PbCu<sub>2</sub>La<sub>2</sub> (P4/mbm) | r2SCAN meta-GGA | ΔE<sub>f</sub>: -0.4 eV/atom
Al<sub>2</sub>PSb (P-4m2) | DFT (PBE) | ΔE<sub>f</sub>: -0.3 eV/atom